Computed values

| compound | space group | case | theory | phonon-limited resistivity at 300 K [μΩ cm] | measured |
|---|---|---|---|---|---|
| InSnSb | P3m1 | - | PBEsol + SOC | 19.0 | - |
| Mg3Ca | Pm-3m | lattice fixed to that of Mg3Y | DFT-PBEsol | 7.4 | - |
| TaMoCo6 | P4/mmm | - | DFT-PBEsol | 14.2 | - |
| TiB | Pnma | - | DFT-r2SCAN | 16.0 | resistivity 40 μΩ cm (rhombic) |
| AlB2-type ScB2 | P6/mmm | - | DFT-PBEsol | 7.6 | resistivity 55 μΩ cm (293 K, approximate, read from a figure) |
| DyCuPb | P63mc | - | DFT-r2SCAN | 27.0 | - |
| ordered W0.5Mo0.5 | R3 | - | DFT-PBEsol | 17.9 | - |
| CaNi2Ge2 | I4/mmm | - | DFT-PBEsol | 17.5 | - |
| HfZrC2 | Pmmn | - | DFT-PBEsol | 15.3 | - |
| HoRuGa3 | Pm-3m | - | DFT-r2SCAN | 36.0 | - |
| WPd4 | I4/m | - | DFT-PBEsol | 25.1 | - |
| La3NiPd2Sn3 | P-62m | - | DFT-r2SCAN | 42.0 | - |
| MoAlSi | Fdd2 | on the lattice of TaAlSi | DFT-r2SCAN | 45.6 | - |
| Pd3Ga7 | Im-3m | - | DFT-r2SCAN | 18.0 | - |
| In7SnO12 | R-3 | - | DFT-r2SCAN | 11.2 | - |
| TiZn2Ga | P4/mmm | - | DFT-PBEsol | 10.3 | - |